copper tungsten oxide Cu<sub>2</sub>WO<sub>5</sub> in #12 / r²SCAN / magnetic moment: 0.00 μB/atom
ruthenium iron aluminum carbide RuFe<sub>2</sub>AlC in #123, UUD spin structure / r²SCAN / magnetic moment: 0.30 μB/atom
strontium molybdenum fluoride SrMoF<sub>6</sub> in #87, +2% axial strain in the [110] direction / vdW-DF-C09 / magnetic moment: 0.25 μB/atom
intermetallic Fe<sub>3</sub>PtPdNi<sub>7</sub> in #47 / GGA-PBEsol / magnetic moment: 1.13 μB/atom
rubidium actinium neptunium selenide Rb<sub>3</sub>Ac<sub>2</sub>NpSe<sub>6</sub> in #12 / r²SCAN+rVV10 / magnetic moment: 0.33 μB/atom
magnesium nickel oxide MgNi<sub>3</sub>O<sub>7</sub> in #148 / r²SCAN / magnetic moment: 0.00 μB/atom
intermetallic V<sub>3</sub>Al in #11 / r²SCAN / magnetic moment: 0.00 μB/atom
lanthanum titanium oxide LaTi<sub>6</sub>O<sub>12</sub> in #12 / HSE / magnetic moment: 0.05 μB/atom
spinel ZnFe2O4 in Fd-3m / HSE / magnetic moment: 1.43 μB/atom
manganese ditelluride in #164 / HSE / magnetic moment: 1.04 μB/atom
AgBiCuO4 in Imma / r²SCAN+U / magnetic moment: 0.14 μB/atom
yttrium mercury sulfide Y<sub>7</sub>HgS<sub>5</sub> in #63 / r²SCAN+rVV10 / magnetic moment: 0.00 μB/atom